DFT results

Ni(001) deposited on polar orthorhombic hafnia-structured ZrO2(100) was studied in r2SCAN+rVV10 (remark: this method failed a lab check: a work of adhesion's change between two substrates), where its work of separation equals 1.82 J/m², its work of adhesion (at most twice the metal's surface energy) equals 1.82 J/m² and its contact angle equals 112 degrees. Experiment gives Ni on ZrO2 a work of adhesion of 0.9 J/m² (liquid metal).

InPd2SiSr (P4/nmm, tetragonal) was studied in r²SCAN, where its permittivity at 633 nm (ε1) equals -13 and its permittivity at 633 nm (ε2) equals 9.9.

Within r²SCAN, CoRhSnZr (F-43m, cubic) is found to have an interband ε2 (0.5 eV) of 0.01, an interband ε2 (0.75 eV) of 1.4, an interband ε2 (1 eV) of 14, an interband ε2 (1.25 eV) of 15, an interband ε2 (1.5 eV) of 14 and an interband ε2 (2 eV) of 19.

Within r2SCAN+rVV10, Cd2ClSb (I-42d, tetragonal) is found to have a calculated least direct gap of 0.85 eV and a calculated band gap with spin-orbit coupling of 0.65 eV.

AlPt5Sc6 (P2/m, monoclinic) was studied in r²SCAN, where its electrons per atom (filled shells, Sc 3d) equals 1.8, its band centre from the Fermi level (filled shells, Sc 3d) equals -2.73 eV, its electrons per atom (filled shells, Pt 5d) equals 9.0, its band centre from the Fermi level (filled shells, Pt 5d) equals -3.76 eV, its electrons per atom (filled shells, Al 3p) equals 2.6 and its band centre from the Fermi level (filled shells, Al 3p) equals -2.76 eV.

Ni4Ag2Si7 (C2/m) was studied in r²SCAN, where its electrons per atom (filled shells, Ni 3d) equals 8.9, its band centre from the Fermi level (filled shells, Ni 3d) equals -3.30 eV, its electrons per atom (filled shells, Ag 4d) equals 9.7, its band centre from the Fermi level (filled shells, Ag 4d) equals -5.43 eV, its electrons per atom (filled shells, Si 3p) equals 2.9 and its band centre from the Fermi level (filled shells, Si 3p) equals -4.64 eV.

Ba4Sc2Zr2O11 (P4/mmm) was studied in HSE06, where its calculated band gap equals 3.22 eV.

Holes in the valence band of O3S (P21/c, monoclinic) was studied in r2SCAN + spin-orbit coupling, where its Seebeck coefficient at 300 K (doping 1e+18 per cm³) equals 686 μV/K, its Seebeck coefficient at 300 K (doping 1e+19 per cm³) equals 488 μV/K, its Seebeck coefficient at 300 K (doping 1e+20 per cm³) equals 293 μV/K and its Seebeck coefficient at 300 K (doping 1e+21 per cm³) equals 120 μV/K.

Within r2SCAN+U+rVV10, Cs2LiNiI6 (P-3m1) is found to have a highest NQR line (I) of 199 MHz.

Within r²SCAN, AuS2SeSn4 (P2/m, monoclinic) is found to have an elastic constant (C44) of 34.1 GPa, an elastic constant (C55) of 31.0 GPa, an elastic constant (C66) of 21.8 GPa, an elastic constant (C15) of -13.3 GPa, an elastic constant (C25) of 17.1 GPa and an elastic constant (C35) of -0.7 GPa.

Within HSE06 + spin-orbit coupling, the GaAs1−xPx (x = 0.875)/GaP heterojunction, coherently strained to (110)-oriented GaP is found to have an electron barrier from the first layer into the second of 0.013 eV, a hole barrier from the first layer into the second of 0.119 eV, a calculated first layer's gap of 2.086 eV and a calculated second layer's gap of 2.218 eV.

ErMo2O9Sb (C2/c, monoclinic) was studied in r²SCAN (remark: 4f levels left out), where its gap slope with pressure equals -36.6 meV/GPa, its calculated gap slope with log volume equals 1.98 eV, its calculated least direct gap slope with log volume equals 2.07 eV and its hydrostatic bulk modulus equals 54.0 GPa.